According to r2SCAN, the (201) facet of monoclinic Zn₂Sn₂As₃N (C2) has a γ_surf of 0.71 J/m^2. At the r2SCAN level, the (11-23) facet of rhombohedral La₂Fe₂Co₁₅ (R-3m) shows a γ_surf of 1.83 J/m^2. According to HISS, the (110) facet of tetragonal MgZr₄Cu (P4/mmm) (film thickness 8.8 Å) (remark: doubtful: it includes the strain energy of another functional's geometry) has a γ_surf of 1.75 J/m^2. At the r2SCAN level, the (100) facet of orthorhombic Sc₆InS₄ (Cmcm) (Sc₆InS₄-terminated, with Sc₆InS₄ beneath) shows a γ_surf of 1.26 J/m^2. According to r2SCAN, the (201) surface of PtAsP (P213) (remark: may be polar) has a γ_surf of 1.70 J/m^2. At the r2SCAN level, the (100) facet of tetragonal Gd₄Cu₂O (I4/mmm) shows a γ_surf of 1.04 J/m^2. At the r2SCAN level, the (0001) surface of Sr5(AsO4)3F (P63/m) (ending in half a plane of Sr over 3 O) shows a γ_surf of 0.63 J/m^2. At the r2SCAN level, the (121) facet of orthorhombic calcium hafnium oxide shows a γ_surf of 1.48 J/m^2. According to r2SCAN, the (101) facet of orthorhombic BaTeO₄ (barium tellurate) (Pbcn) has a γ_surf of 0.56 J/m^2. According to r2SCAN+SOC, the (110) facet of orthorhombic AgCu₂GaS₄ (Pmn2₁) (film thickness 9.7 Å) (remark: doubtful: it includes the strain energy of another functional's geometry) has a γ_surf of 0.36 J/m^2. According to r2SCAN, the (10-10) facet of hexagonal LuY₂Ga₃O₉ (P6₃cm) has a γ_surf of 1.14 J/m^2. At the r2SCAN level, the (112) surface of Ba4Sb2Te (I-42d) shows a γ_surf of 0.50 J/m^2. At the r2SCAN+rVV10 level, the (111) facet of cubic MgTe (magnesium telluride) (Pm-3n) shows a γ_surf of 0.27 J/m^2. At the r2SCAN+rVV10 level, the (20-1) facet of monoclinic Cd₃In₄Se₉ (C2) (remark: may be polar) shows a γ_surf of 0.66 J/m^2. According to r2SCAN, the (001) facet of tetragonal AgAlSnSe₄ (I-4) has a γ_surf of 0.50 J/m^2. According to PBEsol, the (11-20) facet of trigonal GaAl₃As₃Sb (P3m1) (film thickness 8.2 Å) has a γ_surf of 0.59 J/m^2. According to r2SCAN, the (110) facet of tetragonal Zr₉CoPd₈CuPb₉ (I-4m2) has a γ_surf of 1.43 J/m^2. At the r2SCAN level, the (001) facet of tetragonal NbGa₃ (I4/mmm) shows a γ_surf of 1.49 J/m^2. At the r2SCAN level, the (0001) facet of ilmenite-type manganese(II) titanate shows a γ_surf of 0.92 J/m^2. According to r2SCAN+rVV10, the (010) facet of monoclinic Sb₂F₇ (P2₁/m) (F-terminated, with Sb beneath) has a γ_surf of 0.31 J/m^2. According to r2SCAN+D4, the (011) facet of triclinic Nb₃Te₂Br₄ (P-1) has a γ_surf of 0.19 J/m^2. At the PBEsol level, the (100) facet of tetragonal ZrAuCu (I4mm) (film thickness 5.1 Å) shows a γ_surf of 2.01 J/m^2. According to r2SCAN, the (111) facet of monoclinic Sr₄Nb₅O₁₅ (C2/m) has a γ_surf of 1.16 J/m^2. According to r2SCAN+rVV10, the (001) facet of orthorhombic NaTlBi₄ (Cmcm) has a γ_surf of 0.36 J/m^2. At the r2SCAN level, the (001) surface of Sc5SiSe5 (C2/m) (ending in half a plane of Se over ScSe) shows a γ_surf of 0.72 J/m^2. At the r2SCAN level, the (10-1) facet of monoclinic K₅Ag₆TbCu₂F₃₂ (P2) (remark: may be polar) shows a γ_surf of 0.36 J/m^2. According to PBEsol, the (100) facet of monoclinic Zr₂Ta₂WC₅ (C2/m) (film thickness 9.2 Å) has a γ_surf of 3.54 J/m^2. At the r2SCAN+rVV10 level, the (001) facet of tetragonal Cd₂TeSe (P-4m2) shows a γ_surf of 0.50 J/m^2. At the r2SCAN+rVV10 level, the (001) facet of monoclinic ReO₂F₃ (rhenium dioxytrifluoride) (P2₁/c) (O-terminated, with O and F beneath) shows a γ_surf of 0.16 J/m^2. At the PBEsol level, the (103) facet of tetragonal Ba-122 shows a γ_surf of 0.92 J/m^2.